DFT results

| Crystal | Symmetry | Case | Theory | Remark | Result |
|---|---|---|---|---|---|
| zinc-blende gallium phosphide | F-43m | oxygen-tellurium pair (OP–TeP) | HSE06 | the host may rearrange around O_P–Te_P(0) | transition level above valence band (+2/0) 0.83 eV; transition level below conduction band (+2/0) 1.40 eV |
| SnO | Pmn21 | C on O's site | DD-RSH-CAM | further charges may be stable | transition level above valence band (+4/+3) 0.26 eV; transition level below conduction band (+4/+3) 2.15 eV; transition level above valence band (+3/+2) 0.47 eV; transition level below conduction band (+3/+2) 1.94 eV; transition level above valence band (+2/+1) 0.74 eV; transition level below conduction band (+2/+1) 1.67 eV |
| indium(III) bromide | R-3 | sulfur dopant on a bromine site (SBr) | r2SCAN+rVV10 with HSE06 band edges | - | transition level above valence band (+3/+1) 0.50 eV; transition level below conduction band (+3/+1) 3.30 eV; transition level above valence band (+1/0) 1.21 eV; transition level below conduction band (+1/0) 2.60 eV; transition level above valence band (0/-1) 1.86 eV; transition level below conduction band (0/-1) 1.94 eV |
| GaSc3O6 | R-3 | gallium self-interstitial (Ga_{i}) | HSE06 | - | transition level above valence band (+3/+1) 3.90 eV; transition level below conduction band (+3/+1) 2.36 eV |
| Ga4SbAs3 | P-43m | missing antimony atom (VSb) | DD-RSH-CAM | further charges may be stable | transition level above valence band (+1/-1) 0.55 eV; transition level below conduction band (+1/-1) 0.36 eV |
| ScCuSrSe2S | Cmcm | fluorine dopant on a sulfur site (FS) | HSE06 | - | transition level above valence band (+1/0) 1.59 eV; transition level below conduction band (+1/0) 0.03 eV |
| alpha-quartz silica | - | magnesium-fluorine pair (Mg_{Si}–F_{i}) | PBE0 | Mg_Si–F_i(-3) may not be converged; Mg_Si–F_i can rearrange into a lower defect | transition level above valence band (-2/-3) 5.01 eV |
| InCuSiS4 | I-4 | indium-on-silicon antisite defect (InSi) | HSE06 | further charges may be stable | transition level above valence band (0/-1) 0.55 eV; transition level below conduction band (0/-1) 2.17 eV |
| Ga2Si2O7 | P21/c | O vacancy, site 4e at 0.3 0.51 0.15 | HSE06 | further charges may be stable | transition level above valence band (+2/0) 3.34 eV; transition level below conduction band (+2/0) 2.49 eV |
| 4H-silicon carbide | - | carbon-fluorine pair (C_{i}–F_{i}) | r²SCAN | - | transition level above valence band (-1/-2) 2.31 eV; transition level above valence band (-2/-3) 2.70 eV |
| WYN3 | C2/c | zirconium dopant on an yttrium site (ZrY), Wyckoff position 4e at (0, 0.09, 0.25) | HSE06 | - | transition level above valence band (+1/-1) 3.16 eV; transition level below conduction band (+1/-1) 0.22 eV |
| zinc telluride | F-43m | nitrogen-phosphorus pair (NTe–PTe) | r²SCAN | the host may rearrange around N_Te–P_Te(+2) | transition level above valence band (+2/-2) 0.08 eV |
| BaZn2P2O8 | P21/c | hydrogen at an interstitial site (H_{i}) | DD-RSH-CAM | - | transition level above valence band (+1/-1) 6.32 eV; transition level below conduction band (+1/-1) 2.58 eV |
| C10H8N6Se2Zn | Cmce | S on N's site, site 8f at 0 0.1 0.86 | HSE06 | further charges may be stable | transition level above valence band (+1/-1) 1.93 eV; transition level below conduction band (+1/-1) 1.10 eV |
| mazorite (barium phosphate) | - | fluorine dopant on an oxygen site (FO), 6c lattice site at (0, 0, 0.33) in reduced coordinates | r2SCAN with HSE06 band edges | - | transition level above valence band (+1/-1) 4.71 eV; transition level below conduction band (+1/-1) 2.29 eV |
| BaGa2Si2O8 | C2/c | Al on Si's site, site 8f at 0.14 0.07 0.9 | r2SCAN with HSE06 band edges | further charges may be stable | transition level above valence band (+2/0) 0.78 eV; transition level below conduction band (+2/0) 5.22 eV; transition level above valence band (0/-1) 1.30 eV; transition level below conduction band (0/-1) 4.70 eV |
| GaInN2 | Pmc21 | hydrogen at an interstitial site (H_{i}) | DD-RSH-CAM | - | transition level above valence band (+1/0) 1.71 eV; transition level below conduction band (+1/0) 0.01 eV |
| scheelite-type strontium molybdate | - | niobium dopant on a molybdenum site (NbMo) | HSE06 | further charges may be stable | transition level above valence band (+1/-1) 1.50 eV; transition level below conduction band (+1/-1) 3.74 eV |
| perovskite calcium stannate | - | oxygen self-interstitial (O_{i}) | r2SCAN with HSE06 band edges | - | transition level above valence band (+2/+1) 0.75 eV; transition level below conduction band (+2/+1) 3.44 eV; transition level above valence band (+1/0) 1.19 eV; transition level below conduction band (+1/0) 3.00 eV; transition level above valence band (0/-2) 3.34 eV; transition level below conduction band (0/-2) 0.85 eV |
| a-Si40N40O20 | - | fluorine dopant on an oxygen site (FO), average over sites | HSE06 | this method failed its lab check in oxides; a learned potential made the glass | transition level above valence band (+1/0) 3.04 eV; transition level below conduction band (+1/0) 1.64 eV |
| B1 magnesium oxide | - | gallium-hydrogen pair (Ga_{Mg}–H_{i}) | r²SCAN | - | transition level above valence band (+2/0) 3.28 eV; transition level above valence band (0/-2) 5.46 eV |
| IrSbTe | P213 | iodine dopant on a tellurium site (ITe) | r2SCAN with HSE06 band edges | further charges may be stable | transition level above valence band (+1/0) 1.23 eV; transition level below conduction band (+1/0) 0.03 eV |
| Hf2N2S | P-3m1 | fluorine dopant on a sulfur site (FS) | DD-RSH-CAM | - | transition level above valence band (+1/0) 1.88 eV; transition level below conduction band (+1/0) 0.01 eV |
| Rb2GeS3 | C2/m | sulfur-on-germanium antisite defect (SGe) | r2SCAN+rVV10 with HSE06 band edges | - | transition level above valence band (-1/-2) 2.62 eV; transition level below conduction band (-1/-2) 0.77 eV |
| fergusonite yttrium niobate | C2/c | iron dopant on a niobium site (FeNb) | r2SCAN with HSE06 band edges | - | transition level above valence band (+1/0) 1.22 eV; transition level below conduction band (+1/0) 4.02 eV; transition level above valence band (0/-1) 2.05 eV; transition level below conduction band (0/-1) 3.19 eV; transition level above valence band (-1/-2) 2.10 eV; transition level below conduction band (-1/-2) 3.14 eV |
| AlGaO3 | Pna21 | magnesium dopant on a gallium site (MgGa), on the 4a site, fractional coordinates 0.18, 0.84, 0.19 | DD-RSH-CAM | further charges may be stable | transition level above valence band (0/-1) 2.47 eV; transition level below conduction band (0/-1) 4.53 eV |
| a-O66.67Zr33.33 | - | potassium at an interstitial site (K_{i}), average over sites | HSE06 | this method failed its lab check; a learned potential made the glass; the carrier often lies away from the defect | transition level above valence band (+1/0) 4.44 eV; transition level below conduction band (+1/0) 0.77 eV |
| SnPt2Ti2Si | Pm | missing titanium atom (VTi), 1b (0.63, 0.5, 0.88) | r2SCAN with HSE06 band edges | - | transition level above valence band (-1/-2) 0.53 eV; transition level below conduction band (-1/-2) 0.90 eV; transition level above valence band (-2/-3) 0.67 eV; transition level below conduction band (-2/-3) 0.77 eV; transition level above valence band (-3/-4) 0.77 eV; transition level below conduction band (-3/-4) 0.67 eV |
| 2H-aluminum nitride | - | chromium dopant on an aluminum site (CrAl) | HSE06 | - | transition level above valence band (+2/+1) 0.15 eV; transition level below conduction band (+2/+1) 5.44 eV; transition level above valence band (+1/0) 2.50 eV; transition level below conduction band (+1/0) 3.10 eV; transition level above valence band (0/-1) 3.59 eV; transition level below conduction band (0/-1) 2.01 eV |
| AlGaBaTe4 | P4/nbm | missing tellurium atom (VTe) | DD-RSH-CAM | further charges may be stable | transition level above valence band (+2/+1) 0.94 eV; transition level below conduction band (+2/+1) 1.06 eV; transition level above valence band (+1/0) 1.09 eV; transition level below conduction band (+1/0) 0.91 eV |
| iridium diphosphide | P21/c | carbon dopant on a phosphorus site (CP), Wyckoff position 4e at (0.17, 0.12, 0.81) | r2SCAN with HSE06 band edges | - | transition level above valence band (0/-1) 0.02 eV; transition level below conduction band (0/-1) 1.15 eV |
| Cd2BeO3 | Cmc21 | V on Cd's site | r2SCAN with HSE06 band edges | further charges may be stable | transition level above valence band (+3/+2) 1.20 eV |